DFT results

With r2SCAN, we obtain for Sn$_{2}$Rh$_{2}$Sr [P4/nmm] a K$_{0}$ of 100 GPa.

With r2SCAN, we obtain for double perovskite OsCuSr$_{2}$O$_{6}$ a K$_{0}$ of 138 GPa.